Computed values

Task: estimate the r2SCAN result for Ca₂Pd₂Ag₃ [#12].
Answer: elastic tensor component C44 34.3 GPa, elastic tensor component C55 25.2 GPa, elastic tensor component C66 29.8 GPa, elastic tensor component C15 0.0 GPa, elastic tensor component C25 16.5 GPa and elastic tensor component C35 -1.6 GPa

Task: estimate the r2SCAN result for LaRhAu₂ [#15] (remark: elastically unstable).
Answer: elastic tensor component C44 -8.0 GPa, elastic tensor component C55 32.1 GPa, elastic tensor component C66 23.4 GPa, elastic tensor component C15 -20.8 GPa, elastic tensor component C25 9.7 GPa and elastic tensor component C35 4.7 GPa

Q: What does r2SCAN+rVV10 give for BaYAgSe₂S [#63]?
A: The elastic tensor component C11 is 105 GPa, the elastic tensor component C12 is 35.6 GPa, the elastic tensor component C13 is 29.9 GPa, the elastic tensor component C22 is 80.4 GPa, the elastic tensor component C23 is 34.4 GPa and the elastic tensor component C33 is 110 GPa.

Task: estimate the r2SCAN result for Ca₇Cu₁₇O₂₄ [#6].
Answer: elastic tensor component C44 81.4 GPa, elastic tensor component C55 22.1 GPa, elastic tensor component C66 26.8 GPa, elastic tensor component C15 2.5 GPa, elastic tensor component C25 2.2 GPa and elastic tensor component C35 5.0 GPa